First-principles data

Q: What does PET-OMAD-S (machine-learned potential) give for Zn₂HfSc (Fm3̄m)?
A: The unit-cell volume (16 atoms) is 281.7 Å³ and the volume per atom is 17.61 Å³.

Q: What does DFT-LDA give for Nowotny–Juza lithium zinc arsenide?
A: The cell volume V is 194.5 Å³, the number of atoms in the cell is 12 and the volume per atom is 16.21 Å³.

Q: What does r²SCAN give for SrGeN2 (I-42d)?
A: The conventional cell volume is 229.3 Å³ and the number of atoms in the cell is 16.

Q: What does r²SCAN give for Ni₄Zr₂HfGe₄ (Immm)?
A: The unit cell volume (Z = 2) is 327.4 Å³.

Q: What does HSE give for LaSiBO₅ (P2₁/c)?
A: The volume of the unit cell is 372.2 Å³ and the number of atoms in the cell is 32.

Q: What does r²SCAN give for KCsTe (F4̄3m)?
A: The unit cell volume (12 atoms) is 645.1 Å³.

Q: What does r²SCAN give for ordered Ta₀.₅Nb₀.₅O₂ (I4₁)?
A: The cell volume V (96 atoms) is 1128 Å³ and the volume per atom is 11.75 Å³.

Task: estimate the r²SCAN result for Sc₅N₄H (I4/m).
Answer: unit-cell volume (Z = 2) 230.0 Å³